4H-Au by DFT-r2SCAN -> maximum phonon energy 18 meV
InSb-IV (Cmcm, no. 63) by DFT-r2SCAN -> maximum phonon energy 19 meV
Al4Sb3As (P-43m, no. 215), valence-band holes by PBEsol on HSE06 bands with spin–orbit coupling -> maximum phonon energy 43 meV
SrMgIr2Si (P4/nmm, no. 129) by DFT-r2SCAN -> maximum phonon energy 55 meV
Sc5Bi4Se (I4/mmm, no. 139) by DFT-r2SCAN -> maximum phonon energy 30 meV
ScZnSn (P6_3/mmc, no. 194) by DFT-r2SCAN -> maximum phonon energy 30 meV
ScZrN (P-6m2, no. 187) by DFT-r2SCAN -> maximum phonon energy 69 meV
Mg2AgAu4Zn (P4/mmm) by DFT-r2SCAN -> maximum phonon energy 33 meV
monoclinic MoO2 by DFT-r2SCAN -> maximum phonon energy 93 meV
Ta5Sb4 (I4/m) by PBEsol with spin–orbit coupling -> maximum phonon energy 28 meV
LaGa2Al2 (I4/mmm, no. 139) by DFT-r2SCAN -> maximum phonon energy 35 meV
δ′-Ti2N by DFT-r2SCAN -> maximum phonon energy 79 meV
Ba5Al5Sn (P-6m2) by DFT-r2SCAN -> maximum phonon energy 39 meV
Zr3ZnO (Cmcm, no. 63) by DFT-r2SCAN -> maximum phonon energy 53 meV
YbPdH3 (Pm-3m, no. 221) by DFT-r2SCAN -> maximum phonon energy 170 meV
NiPtCuGa (Pmmm, no. 47) by DFT-r2SCAN -> maximum phonon energy 32 meV
CaBi (P6_3/mmc, no. 194) by PBEsol with spin–orbit coupling -> maximum phonon energy 21 meV
α-AgAlO2, negative charge carriers (e⁻) by PBEsol on HSE06 bands -> maximum phonon energy 98 meV
YRh4Ge2 (Pnma, no. 62) by DFT-PBEsol -> maximum phonon energy 35 meV
YIrAl5 (P4/mmm) by PBEsol with spin–orbit coupling -> maximum phonon energy 50 meV
Zr5SiSb3 (P6_3/mcm, no. 193) by DFT-r2SCAN -> maximum phonon energy 46 meV